Simulation summary

When Ca4Co4O9 (P2/m, monoclinic) is calculated with r2SCAN+U, the maximum local magnetic moment is 2.74 μ_B, the magnetisation μ_0M is 0.00 T and the energy of the lowest non-ferromagnetic order relative to the ferromagnetic state is -109.8 meV per magnetic atom.